Computed values

## Bi3Se4 (R-3m)
HSE06+D3(BJ) results
density of states within about 0.4 eV of the Fermi energy: 0.306 states/eV per atom

## SiSb (C2/m)
r²SCAN+rVV10 shifted to the HSE06 gap results
calculated onset–gap separation (E_onset − E_gap): 0.46 eV
direct optical absorption onset E_onset at 10 μm⁻¹: 2.05 eV
direct absorption coefficient at 589 nm: 11 per μm
theoretical maximum power conversion efficiency of a 0.5 μm thick solar cell from direct absorption: 20.1 %